Simulation summary

thortveitite (Sc2Si2O7) [C2/m] | MACE-MPA-0 (machine-learned potential) | unit-cell volume (22 atoms): 261.2 Å³
TaAlSi [P3_212, trigonal] | r²SCAN | volume of the unit cell (9 atoms): 138.7 Å³
Mn2NiCdSb2 [R3m] | GGA-PBEsol | unit-cell volume (hexagonal axes): 359.6 Å³ | number of atoms in the cell: 18
BaSnO2 [R3m] | SevenNet-0 (machine-learned potential) | unit cell volume (hexagonal axes, 12 atoms): 262.7 Å³
CuIn4AlTe8 [P-42m] | HISS+SOC | conventional cell volume: 473.7 Å³ | number of formula units Z: 1
Na4InBr5 [I4/m] | HSE06 | cell volume V (Z = 2): 588.1 Å³ | volume per atom: 29.41 Å³
BaVNiAs2 [I-4m2] | GGA-PBEsol | cell volume V (10 atoms): 202.4 Å³ | volume per atom: 20.24 Å³
GeBi2Te4 [R-3m, rhombohedral] | GFN1-xTB (tight binding) | unit-cell volume (hexagonal axes): 591.8 Å³ | number of formula units Z: 3